{"compound": "hexagonal ScAuSn", "space_group": "P6₃mc", "method": "r2SCAN", "unit cell volume [Å³]": 128.8, "number of atoms in the cell": 6}
{"compound": "tetragonal CdGaBO₄", "space_group": "I4̄", "method": "r2SCAN", "unit cell volume (14 atoms) [Å³]": 160.6}
{"compound": "triclinic Tl₇CuSn₈P₈S₃₂", "space_group": "P1", "method": "HSEsol", "cell volume V [Å³]": 1385, "number of atoms in the cell": 56}
{"compound": "tetragonal HfPdBi", "space_group": "I4mm", "method": "PBE", "unit cell volume (Z = 2) [Å³]": 133.7, "volume per atom [Å³]": 22.29}
{"compound": "monoclinic YbPt₅", "space_group": "Cm", "method": "SevenNet-l3i5 (machine-learned potential)", "unit-cell volume [Å³]": 211.1, "number of atoms in the cell": 12}
{"compound": "tetragonal TaSnS₈", "space_group": "P422", "method": "PET-OMat-S (machine-learned potential)", "unit-cell volume [Å³]": 223.1, "number of formula units Z": 1, "volume per atom [Å³]": 22.31}
{"compound": "hexagonal TmCuAl", "space_group": "P6̄2m", "method": "r2SCAN", "cell volume V [Å³]": 163.8, "number of atoms in the cell": 9, "volume per atom [Å³]": 18.20}
{"compound": "rhombohedral ScGaO₃", "space_group": "R3c", "method": "PBEsol", "unit-cell volume (hexagonal axes) [Å³]": 318.5, "number of atoms in the cell": 30}
{"compound": "rhombohedral Ba₃Sb₂O₈", "space_group": "R3̄m", "method": "r2SCAN", "conventional cell volume (hexagonal axes) [Å³]": 684.4, "number of atoms in the cell": 39}
{"compound": "monoclinic BaCuCrTeS₂", "space_group": "P2₁/m", "method": "r2SCAN", "unit-cell volume (Z = 2) [Å³]": 283.2}
{"compound": "tetragonal HfZrNb₂Si₂", "space_group": "I4mm", "method": "r2SCAN", "unit cell volume (12 atoms) [Å³]": 214.9}
{"compound": "rhombohedral In₄GaAs₄P", "space_group": "R3m", "method": "mBEEF", "unit cell volume (hexagonal axes, 30 atoms) [Å³]": 806.7}
{"compound": "orthorhombic Nb₅Ir", "space_group": "Cmmm", "method": "r2SCAN", "volume of the conventional unit cell (Z = 2) [Å³]": 206.3, "volume per atom [Å³]": 17.19}
{"compound": "orthorhombic Sr₂MnScSe₅", "space_group": "Cmc2₁", "method": "r2SCAN+rVV10", "conventional cell volume [Å³]": 914.8, "number of atoms in the cell": 36, "volume per atom [Å³]": 25.41}
{"compound": "Ta4Nb2MnFe6H3", "space_group": "R32", "method": "r2SCAN", "conventional cell volume (hexagonal axes) [Å³]": 593.8, "number of atoms in the cell": 48}
{"compound": "rhombohedral SrCaAsCl", "space_group": "R3m", "method": "r2SCAN", "unit cell volume (hexagonal axes) [Å³]": 348.8, "number of formula units Z": 3}
{"compound": "trigonal LiYbCu₂P₂", "space_group": "P3̄m1", "method": "r2SCAN+rVV10", "cell volume (6 atoms) [Å³]": 87.32}
{"compound": "Pb2WO5", "space_group": "C2/m", "method": "PET-MAD-S 1.6 (machine-learned potential)", "unit-cell volume [Å³]": 563.2, "number of formula units Z": 4}
{"compound": "SiP", "space_group": "P63mc", "method": "HSE06+D3(BJ)", "unit cell volume (4 atoms) [Å³]": 68.01, "volume per atom [Å³]": 17.00}
{"compound": "trigonal PbSi₇C₈", "space_group": "P3m1", "method": "GFN1-xTB (tight binding)", "unit cell volume [Å³]": 191.0, "number of formula units Z": 1}
{"compound": "orthorhombic CaYC₄", "space_group": "Cmmm", "method": "r2SCAN", "unit cell volume [Å³]": 174.7, "number of atoms in the cell": 12, "volume per atom [Å³]": 14.55}
{"compound": "CdTlN3O6", "space_group": "R3", "method": "HSE06", "unit cell volume (hexagonal axes) [Å³]": 479.3, "number of atoms in the cell": 33, "volume per atom [Å³]": 14.53}
{"compound": "rhombohedral YTaC₂", "space_group": "R3̄m", "method": "r2SCAN", "volume of the conventional unit cell (hexagonal axes) [Å³]": 157.8, "number of atoms in the cell": 12}
{"compound": "orthorhombic Au₂HgSiS₂Se₂", "space_group": "Fmm2", "method": "HSE06", "unit cell volume (Z = 4) [Å³]": 760.6, "volume per atom [Å³]": 23.77}
{"compound": "B2 ScAl", "space_group": "Pm-3m", "method": "SevenNet-l3i5 (machine-learned potential)", "cell volume (2 atoms) [Å³]": 38.63}
{"compound": "In2PSb", "space_group": "R3m", "method": "PBE", "conventional cell volume (hexagonal axes, 12 atoms) [Å³]": 373.4}
{"compound": "monoclinic NbSeI₃", "space_group": "C2/c", "method": "r2SCAN+rVV10", "cell volume (40 atoms) [Å³]": 1352, "volume per atom [Å³]": 33.80}
{"compound": "orthorhombic Sc₈C₄Sb₂AsP", "space_group": "Imm2", "method": "PET-OMat-S (machine-learned potential)", "unit cell volume (32 atoms) [Å³]": 547.9}
{"compound": "HfSnO4", "space_group": "P-4m2", "method": "LDA", "unit cell volume [Å³]": 65.19, "number of atoms in the cell": 6}
{"compound": "claudetite II (As2O3)", "space_group": "P21/c", "method": "r2SCAN+U", "cell volume V (Z = 4) [Å³]": 326.0, "volume per atom [Å³]": 16.30}
{"compound": "TiIr2", "space_group": "Pnma", "method": "HSE06", "unit cell volume [Å³]": 172.3, "number of formula units Z": 4}
{"compound": "rhombohedral Be₂GaAlSbAsTe₂", "space_group": "R3m", "method": "r2SCAN+rVV10", "unit cell volume (hexagonal axes) [Å³]": 577.9, "number of formula units Z": 3, "volume per atom [Å³]": 24.08}